Calculated properties

PET-OMat-S (machine-learned potential) predicts that HfWTi₂Si₄ (hafnium tungsten titanium silicide) in #6 has a minimum optical phonon frequency ω_min at the Γ point (imaginary modes negative) of 115.6 cm^-1.